With r2SCAN+rVV10, we obtain for tetragonal As1 Te1 (I4/mmm) a N_4s(E$_{F}$) of As in states/(eV·As atom) of 0.022, a N_4p(E$_{F}$) of As in states/(eV·As atom) of 0.24, a N_5s(E$_{F}$) of Te in states/(eV·Te atom) of 0.023 and a N_5p(E$_{F}$) of Te in states/(eV·Te atom) of 0.32.
With r2SCAN meta-GGA, we obtain for cubic Co4 Pd1 Rh1 (F-43m) a J$_{s}$ of 1.44 T and a spin polarization at E$_{F}$ of -73 %.
Calculations on trigonal At2 Gd2 Ge1 (P-3m1) with r2SCAN+rVV10 yield an average spin moment per Gd atom including induced moments of 7 μ_B.
With r2SCAN meta-GGA, we obtain for Zr6SiTe2 (P-62m) a mean Bader charge on zirconium atoms of 0.94 e, a mean Bader charge on silicon atoms of -2.14 e and a mean Bader charge on tellurium atoms of -1.74 e.
With r2SCAN+rVV10, we obtain for InBr2F (Immm) a mean Bader charge on indium atoms of 1.79 e, a mean Bader charge on bromine atoms of -0.50 e and a mean Bader charge on fluorine atoms of -0.78 e.
Calculations on tetragonal Cu1 Mo5 (P4/mmm) with GGA-PBEsol yield a V/N of 14.7 Å³/atom.
Calculations on Ba3Sn8Bi (P3m1) with r2SCAN meta-GGA yield a Bader volume averaged over Ba sites of 29.6 Å3, a Bader volume averaged over Sn sites of 33.2 Å3 and a Bader volume averaged over Bi sites of 40.5 Å3.
Calculations on As on Ga's site in InGa7As8 (F-43m) (site 24g at 0.0 0.25 0.25, in the growth that favours it most) with r2SCAN with HSE06 band edges (remark: further charges may be stable) yield a defect formation energy E^f for a mid-gap Fermi level of 1.30 eV.
Calculations on monoclinic Al1 Er1 Ir2 La1 (C2) with SevenNet-0 (machine-learned potential) yield a V/N of 21.5 Å³/atom.
With r2SCAN meta-GGA, we obtain for orthorhombic Ca3 Ga2 Pd3 (Cmcm) a worst-axis ρ$_{0λ}$ of 42.0 ×10⁻¹⁶ Ω m².
With r2SCAN + SOC, we obtain for 2-MnP4 (P-1) (remark: The undoped crystal's own electrons and holes change the coefficient by 10 μV/K or more up to 10¹⁸ per cm³ at 600 K and up to 10²⁰ at 900 K, and the second set's often at heavier doping and lower temperature too. Those values, of which some even have their sign reversed, hang on the gap, and on giving electrons and holes the same relaxation time. r2SCAN usually makes a gap too narrow. HSE06 gives these bands a gap of 1.52 eV) a Seebeck coefficient α at 300 K without doping of -132 μV K⁻¹, a Seebeck coefficient α at 600 K without doping of -97 μV K⁻¹ and a Seebeck coefficient α at 900 K without doping of -42 μV K⁻¹.
Calculations on monoclinic ferric titanate (C2/c) with r2SCAN+U and HSE06 yield a static ε$_{r}$ of 47.5.
With r2SCAN meta-GGA, we obtain for a neutral oxygen-site vacancy in stillwellite-type BaBAsO$_{5}$ (6c site (0.15, 0.58, 0.32), under O-rich conditions) an energy of formation with atoms fixed at their unrelaxed positions of 2.85 eV and a change in total magnetization of 0.0 μ_B.
Calculations on a (115)-oriented monoclinic As17 Cd8 Mg2 Sb3 surface (C2) with r2SCAN+rVV10 (remark: may be polar) yield a surface energy per unit area of 0.66 J/m2.
Calculations on tetragonal Cs3 Rb1 Te2 (P-4m2) (-1.5% isotropic strain within the (001) plane) with r2SCAN meta-GGA yield a static ε$_{r}$ of 5.8.
Calculations on Sc4Bi3Se (P-6m2) with r2SCAN+rVV10 yield an incompressibility of 69 GPa.